Calculated properties

When TaW$_3$Se$_7$Te (P3m1, trigonal) is calculated with r2SCAN+D3(BJ), the unit cell volume (Z = 1) is 257.5 Å³.

When Ca$_2$CdSeO$_6$ (R-3, rhombohedral) is calculated with SCAN+rVV10, the unit cell volume (hexagonal axes, 30 atoms) is 360.3 Å³.

We ran r2SCAN meta-GGA on CaAlSn$_5$ (P4/mmm, tetragonal) and found that its unit cell volume is 186.3 Å³ and its number of formula units Z is 1.

We ran r2SCAN meta-GGA on NaCoZnH$_6$ (P312, trigonal) and found that its unit cell volume is 81.63 Å³ and its number of atoms in the cell is 9.